Simulation summary

| compound | space group | method | result |
|---|---|---|---|
| Ca2RhZn | Amm2 | r2SCAN | imaginary part of the dielectric constant due to interband transitions at 0.5 eV 29; imaginary part of the dielectric constant due to interband transitions at 0.75 eV 39; imaginary part of the dielectric constant due to interband transitions at 1 eV 35; imaginary part of the dielectric constant due to interband transitions at 1.25 eV 21; imaginary part of the dielectric constant due to interband transitions at 1.5 eV 21; imaginary part of the dielectric constant due to interband transitions at 2 eV 13 |
| tetragonal Li$_4$ZnAl$_3$ | P$\bar{4}$m2 | r2SCAN | imaginary part of the dielectric constant due to interband transitions at 3 eV 31; imaginary part of the dielectric constant due to interband transitions at 5 eV 2.9 |